r²SCAN+rVV10 run on Au(100)–ML PtSe2 interface finished: unrelaxed W_sep = 0.884 J/m², height of the monolayer above the substrate surface = 2.54 angstrom, WF of the contact = 5.19 eV, E_vac(with sheet) − E_vac(without sheet) = -0.252 eV
GFN1-xTB (tight binding) run on SnSi8C [R3m], [11-20] axis strained uniaxially by -1.6% finished: N(E) within ~0.2 eV of EF = 0.149 states/eV per atom